First-principles data

PET-OMAD-S (machine-learned potential) predicts that monoclinic RhLi2Ga intermetallic (P21/m, #11) has a conventional cell volume (8 atoms) of 108.0 Å³.
PET-MAD-S 1.6 (machine-learned potential) predicts that chlorargyrite (silver chloride) has a conventional cell volume of 171.6 Å³, a number of atoms in the cell of 8 and a volume per atom of 21.45 Å³.
r²SCAN+rVV10 predicts that monoclinic cadmium zinc selenide CdZn2Se3 (Cc, #9) has a conventional cell volume of 582.5 Å³ and a number of formula units Z of 4.
r²SCAN predicts that BaPb2Te3 (P-3m1) has a conventional cell volume of 227.2 Å³, a number of formula units Z of 1 and a volume per atom of 37.87 Å³.
TM predicts that tetragonal gallium aluminum phosphide GaAlP2 (P-4m2, #115) has a conventional cell volume of 80.92 Å³ and a number of atoms in the cell of 4.
GGA-PBE gives orthorhombic SnSiO4 (Cmmm, #65) a conventional cell volume (12 atoms) of 123.0 Å³.
r²SCAN+rVV10 gives trigonal calcium thorium sulfide Ca2ThS3 (P-3m1, #164) a conventional cell volume (Z = 1) of 136.6 Å³.
optB86b-vdW predicts that tetragonal PbSiGe2 (P-4m2, #115) has a conventional cell volume of 107.6 Å³, a number of atoms in the cell of 4 and a volume per atom of 26.91 Å³.
r²SCAN predicts that cubic BAs (F-43m) has a conventional cell volume of 109.7 Å³, a number of formula units Z of 4 and a volume per atom of 13.71 Å³.
vdW-DF-cx predicts that K2Te (Fm-3m) has a conventional cell volume (Z = 4) of 539.5 Å³.
GGA-PBEsol gives InGa3Al4N6P2 (Cm) a conventional cell volume (32 atoms) of 430.1 Å³.
PET-OMat-S (machine-learned potential) gives orthorhombic AuNi2Sn2 intermetallic (Pmma, #51) a conventional cell volume of 170.7 Å³, a number of formula units Z of 2 and a volume per atom of 17.07 Å³.